Formula & Symmetry & Functional & Result \\
\hline
delta-PbCsI$_3$ & Pnma, #62 & PBE+D3 & conventional cell volume 891.6 Å³; number of formula units Z 4 \\
PtCuGa & P63/mmc & MACE-MPA-0 (machine-learned potential) & unit cell volume (6 atoms) 84.13 Å³ \\
orthorhombic AlZn$_2$CuLa & Imm2, #44 & PET-OMat-S (machine-learned potential) & unit-cell volume 193.3 Å³; number of formula units Z 2 \\
monoclinic Al$_4$Ru$_5$Ce & C2/m, #12 & DFT-r2SCAN & volume of the unit cell 580.0 Å³; number of atoms in the cell 40 \\
orthorhombic ZnZr$_2$N & Cmcm, #63 & r2SCAN+SOC & unit cell volume (16 atoms) 249.7 Å³ \\
tetragonal RbBF$_4$ & I4$_1$/amd, #141 & DFT-r2SCAN & conventional cell volume 355.9 Å³; number of formula units Z 4 \\
CaMgLa2O5 & Immm & MACE-MPA-0 (machine-learned potential) & cell volume (18 atoms) 270.4 Å³ \\
RuMo2Se4 & P-1 & r2SCAN+rVV10 & cell volume V 296.8 Å³; number of atoms in the cell 14; volume per atom 21.20 Å³ \\
Na4B2O5 & C2/c & DFT-r2SCAN & volume of the conventional unit cell (44 atoms) 491.5 Å³ \\
rhombohedral Ag$_2$Ni$_2$Te$_3$O$_9$ & R3, #146 & r2SCAN+U & unit cell volume (hexagonal axes, Z = 3) 689.3 Å³ \\
tetragonal MnTaTi & I4mm, #107 & DFT-r2SCAN & unit cell volume (Z = 2) 89.16 Å³; volume per atom 14.86 Å³ \\
monoclinic AgLa$_2$SBr$_5$ & Cm, #8 & DFT-r2SCAN & unit cell volume (18 atoms) 551.7 Å³ \\
Ba3ZrHf2O9 & P4/mmm & DFT-r2SCAN & cell volume (15 atoms) 218.7 Å³ \\
Hf8SiC3 & R-3m & DFT-PBEsol & conventional cell volume (hexagonal axes) 632.7 Å³; number of atoms in the cell 36; volume per atom 17.58 Å³ \\
rhombohedral Be$_2$Cd$_3$Se$_2$Te$_3$ & R3m, #160 & DFT-r2SCAN & conventional cell volume (hexagonal axes) 829.7 Å³; number of atoms in the cell 30 \\
AgIn3Sb2Te2 & P-4m2 & vdW-DF-C09 & volume of the unit cell 277.2 Å³; number of formula units Z 1 \\
trigonal Sr$_3$As$_2$ & P$\bar{3}$m1, #164 & DFT-PBEsol & unit cell volume (5 atoms) 158.4 Å³; volume per atom 31.67 Å³ \\
orthorhombic NiPdGe & Amm2, #38 & MACE-MPA-0 (machine-learned potential) & unit-cell volume 251.0 Å³; number of formula units Z 6 \\
CdSe & Fm-3m & CHGNet 0.3.0 (machine-learned potential) & unit cell volume 194.0 Å³; number of atoms in the cell 8 \\
tetragonal Pd$_2$NiTi & P4/mmm, #123 & DFT-r2SCAN & unit cell volume 54.72 Å³; number of atoms in the cell 4; volume per atom 13.68 Å³ \\
tetragonal CuZrSiP & P4/nmm, #129 & PET-OMat-S (machine-learned potential) & conventional cell volume (8 atoms) 122.1 Å³ \\
rhombohedral Zn$_4$CdSe$_4$Te & R3m, #160 & DFT-HSE06 & unit cell volume (hexagonal axes) 759.5 Å³; number of formula units Z 3 \\
Ti4HCl & P2/m & DFT-PBE & cell volume (Z = 1) 86.11 Å³; volume per atom 14.35 Å³ \\
cubic Ga$_4$Sb$_3$P & P$\bar{4}$3m, #215 & DFT-r2SCAN & volume of the conventional unit cell 211.9 Å³; number of formula units Z 1 \\
cubic LaN$_2$ & Fm$\bar{3}$m, #225 & r2SCAN+SOC & cell volume V (12 atoms) 198.4 Å³ \\
rhombohedral UY$_3$Cs$_4$Se$_8$ & R$\bar{3}$m, #166 & r2SCAN+rVV10 & cell volume (hexagonal axes) 1560 Å³; number of formula units Z 3 \\
monoclinic GeP & C2/m & DFT-PBEsol & cell volume (24 atoms) 471.1 Å³ \\
monoclinic AgAsSe$_2$ & Cc, #9 & DFT-r2SCAN & volume of the conventional unit cell (16 atoms) 381.4 Å³ \\
rhombohedral NiCo & R$\bar{3}$m, #166 & r2SCAN+rVV10 & cell volume (hexagonal axes, Z = 3) 62.90 Å³; volume per atom 10.48 Å³ \\
trigonal AlIn$_3$P$_4$ & P3m1, #156 & r2SCAN+rVV10 & unit cell volume 193.0 Å³; number of formula units Z 1 \\
face-centered cubic Ag & - & DFT-r2SCAN & volume of the unit cell (4 atoms) 69.09 Å³ \\
monoclinic Ir$_2$MnLa$_2$ & C2/m, #12 & DFT-PBEsol & volume of the conventional unit cell 211.1 Å³; number of formula units Z 2 \\